titanium iron cobalt silicide (TiFeCo4Si2) (space group I4_1/amd, No. 141), transition: Curie / PBE linear response / Curie-Weiss temperature by linear response: 608 K
copper zinc oxide (Cu2ZnO4) (space group I4_1/amd, No. 141) / r²SCAN / highest vibration at Γ, without the longitudinal shift: 696 cm⁻¹ / frequency of the strongest Raman line: 670 cm⁻¹ / scattering efficiency of the strongest Raman line above 50 cm⁻¹: 9055.2 10⁻⁹ per cm and steradian / scattering efficiency of all the Raman lines above 50 cm⁻¹, longitudinal ones aside: 11626.6 10⁻⁹ per cm and steradian / share of the strongest Raman line in the area of all above 50 cm⁻¹, longitudinal ones aside: 78 %